Simulation summary

π-thulium orthoborate by DFT-r2SCAN → unit cell volume (Z = 12) 625.8 Å³, volume per atom 10.43 Å³
CaLaCrTiO6 [Pc] by DFT-r2SCAN → unit cell volume (Z = 2) 229.6 Å³, volume per atom 11.48 Å³
Mg3Zn3Se4O2 [R32] by DFT-r2SCAN → unit cell volume (hexagonal axes) 703.4 Å³, number of formula units Z 3, volume per atom 19.54 Å³
ScNiAs [F4̄3m] by DFT-r2SCAN → unit cell volume (Z = 4) 194.2 Å³
HfAuGe [I4/mmm] by DFT-PBEsol → unit cell volume 212.9 Å³, number of formula units Z 4
InGaS₃ [R3̄] by DFT-PBE → unit cell volume (hexagonal axes, 30 atoms) 623.0 Å³
AgAuAl₂O₄ [P6̄m2] by SCAN → unit cell volume 87.74 Å³, number of atoms in the cell 8, volume per atom 10.97 Å³
WInO₄ [C2/m] by DFT-HSE06 → unit cell volume (24 atoms) 286.1 Å³
orthorhombic indium orthovanadate by DFT-r2SCAN → unit cell volume 326.6 Å³, number of formula units Z 4
TlHfSe₂Cl [P2₁/m] by PET-MAD-S 1.6 (machine-learned potential) → unit cell volume 290.9 Å³, number of formula units Z 2, volume per atom 29.09 Å³
HfGe₂SSe₅ [Cm] by rev-vdW-DF2 → unit cell volume 425.5 Å³, number of formula units Z 2
GeClBr [C2/m] by r2SCAN+rVV10 → unit cell volume (Z = 4) 347.4 Å³
Cu2O [Pn-3m] by CHGNet 0.3.0 (machine-learned potential) → unit cell volume (6 atoms) 78.49 Å³
AgRuBrCl₆ [P1] by r2SCAN+rVV10 → unit cell volume 251.7 Å³, number of formula units Z 1, volume per atom 27.97 Å³
Ag₅AuCu₁₀ [Immm] by DFT-PBEsol → unit cell volume (32 atoms) 432.9 Å³
ZrGeSiO₆ [P2] by MACE-MPA-0 (machine-learned potential) → unit cell volume (Z = 1) 168.0 Å³